Simulation summary

| Formula | Symmetry | Case | Method | Remark | Result | measured |
|---|---|---|---|---|---|---|
| SnWSr4O8 | P4/mmm | +4.5% [100] uniaxial strain, lateral dimensions fixed | EV93 | - | density of states within about 0.4 eV of the Fermi level 0.233 states/eV per atom | - |
| Al2Au2U | Cmme | - | DFT (PBEsol) | not the ground state | density of states within about 0.4 eV of the Fermi level 1.653 states/eV per atom; spin polarisation near the Fermi level 67.08 %; largest spin moment on one atom 2.190 μB | - |
| ZnAuYLa | F-43m | Ag-for-Au substitution (AgAu), 1 in every 8 substituted | DFT (r2SCAN) | - | density of states within about 0.4 eV of the Fermi level 0.813 states/eV per atom | - |
| δ-CuTi | P4/mmm | - | DFT-LDA | - | density of states within about 0.4 eV of the Fermi level 1.228 states/eV per atom | - |
| InZnMg | F-43m | - | DFT-LDA | - | density of states within about 0.4 eV of the Fermi level 0.353 states/eV per atom | - |
| Al3CuZr3Si2 | P31m | - | hybrid DFT (HSE06) | doubtful: the average over energy may be far from the value at the Fermi level itself, and can even change the other way | density of states within about 0.4 eV of the Fermi level 0.275 states/eV per atom | - |
| Zn3Au5PdMg3 | Imm2 | +1.5% [100] uniaxial strain, lateral dimensions fixed | HSEsol | - | density of states within about 0.4 eV of the Fermi level 0.226 states/eV per atom | - |
| CoLaGe3 | I4mm | In-for-Ge substitution (InGe) (5-fold site), 1 in every 15 substituted | SG4 | - | density of states within about 0.4 eV of the Fermi level 0.409 states/eV per atom | - |
| Ba3Ca | C2/m | neutral Ba vacancy (site 1 of 3), 32-atom cell | DFT (PBEsol) | - | density of states within about 0.4 eV of the Fermi level 1.757 states/eV per atom | - |
| CoRuCaSi2 | I-4m2 | Ni-for-Co substitution (NiCo), 1 in every 5 substituted | DFT (PBEsol) | - | density of states within about 0.4 eV of the Fermi level 0.489 states/eV per atom | - |
| RhZrHf4 | P4/mmm | - | LDA (VWN) | - | density of states within about 0.4 eV of the Fermi level 1.103 states/eV per atom | - |
| SrCaLaFe3O9 | P3m1 | - | vdW-DF-C09 | - | density of states within about 0.4 eV of the Fermi level 0.326 states/eV per atom; spin polarisation near the Fermi level -49.13 %; largest spin moment on one atom 2.708 μB | - |
| ordered Zr0.5Ti0.5Co2 | F-43m | - | DFT (r2SCAN) | - | density of states within about 0.4 eV of the Fermi level 1.273 states/eV per atom; shear modulus (Hill average) 101.7 GPa; Young's modulus (Hill average) 263.4 GPa; elastic constant C11 328.3 GPa; elastic constant C12 157.7 GPa; elastic constant C44 114.4 GPa | - |
| ordered Ta2.5Nb2.5Mn | Pmma | (2,2) superlattice | AM05 | - | density of states within about 0.4 eV of the Fermi level 1.020 states/eV per atom | - |
| PdPt2F9 | P321 | neutral interstitial Pt (Pt_i), 36-atom simulation cell | SG4 | doubtful: a missing or small moment may come from starting with too little spin, or none | density of states within about 0.4 eV of the Fermi level 0.391 states/eV per atom | - |
| MnSn2 | I4/mcm | - | r2SCAN+SOC | - | density of states within about 0.4 eV of the Fermi level 0.606 states/eV per atom; largest spin moment on one atom 3.709 μB; largest orbital moment on one atom, in size 0.019 μB | ordered moment = 2.36 μB (CuAl2 (C16) type, for Mn, 77 K, neutron diffraction) |